DFT results

Compound  Symmetry  Method  Remark  Net magnetic moment [μB per formula unit]
AgTeS  P2/m  r2SCAN  -  0.00
Ho2CP2O2  C2/m  HSE06  another spin order may be lower  8.00
LiY3Ir2I2  R-3m  r2SCAN+rVV10  -  0.00
Rh4O3  P321  r2SCAN  -  0.00
MnSe  Fm-3m  PBEsol  other calculations of this phase find no net moment  4.16
SrCuCl4  I4/mcm  LDA  not the ground state  0.86
LiSr2AlSb2Se  P2/m  r2SCAN  -  0.00
MoMn2GeC  Cmcm  r2SCAN  -  0.00
CdCl2-type NiI2  -  OFR2  in its own antiferromagnetic order  0.00
Cr2PSe3Cl3  Cc  PBE  -  6.00
Na2PdS2  Cmc21  PBEsol  -  0.00
CaGdCuSe2S  Cmcm  r2SCAN  -  0.00